orthorhombic W2IrRh3Al2 (Cmcm) was studied in GGA-PBEsol, where its formation energy equals -0.63 eV/atom.
cubic Mg24Ni7CoO32 (Pm-3m) was studied in r²SCAN+U, where its formation energy equals -2.61 eV/atom.
Within r²SCAN+U, monoclinic AgNi(CO3)2 (C2/c) is found to have a formation energy of -1.17 eV/atom.
FeSi-type OsSi was studied in SCAN, where its formation energy equals -0.36 eV/atom. Experiment gives it a formation enthalpy of -65.2 kJ/mol (298 K).
La3Ir2Ga9 (Immm) was studied in r²SCAN, where its formation energy equals -0.67 eV/atom.
Within r²SCAN+rVV10, monoclinic AgTaSb2S6 (Cc) is found to have a formation energy of -0.55 eV/atom.
Within PET-OMat-S (machine-learned potential), orthorhombic MnFe2Ni4Ga (Amm2) is found to have a formation energy of -0.11 eV/atom.
rhombohedral ZnAlAsS (R3m) was studied in r²SCAN, where its formation energy equals -0.81 eV/atom.
rhombohedral RbNa2Au3BiAs (R3m) was studied in AM05 (remark: doubtful: it includes the strain energy of another functional's geometry), where its formation energy equals -0.33 eV/atom.
Within r²SCAN+rVV10, orthorhombic LaY2Te4 (Cmcm) is found to have a formation energy of -1.73 eV/atom.
tetragonal CuAl3P2Se2 (P-4m2) was studied in r²SCAN, where its formation energy equals -0.74 eV/atom.
filled skutterudite ThOs4As12 was studied in r²SCAN, where its formation energy equals -0.44 eV/atom.
orthorhombic Ca9B2C4Cl8 (Cmcm) was studied in r²SCAN, where its formation energy equals -1.63 eV/atom.
trigonal EuMn2Bi2 (P-3m1) was studied in r²SCAN (remark: not the ground state), where its formation energy equals -0.40 eV/atom.
Within r²SCAN, tetragonal Mg2RhIr5B2 (P4/mbm) is found to have a formation energy of -0.37 eV/atom.
orthorhombic Fr2Pa2S5 (Cmce) was studied in r²SCAN+rVV10, where its formation energy equals -1.81 eV/atom.